Calculated properties

- YbBO3 (R-3c): r²SCAN unsigned on-site spin magnetic moment (Yb, w/ SOC) 0.86 Bohr magnetons, total spin mag. moment incl. SO coupling 0.92 μB per formula unit
- monoclinic RhRuO4 (P2_1/c, No. 14): r²SCAN elastic constant C46 -45.7 GPa
- tetragonal ZnPdCu2 (P4/mmm, No. 123): r²SCAN computed band-gap energy 0.00 eV
- monoclinic Y4GeTe2S (P2/m, No. 10): r2SCAN+rVV10 G 47.1 GPa, elastic modulus (E) 116 GPa, Poisson's ratio 0.24, ρ 5.70 g/cm3, bulk modulus 73.6 GPa, elastic anisotropy (universal index) 0.95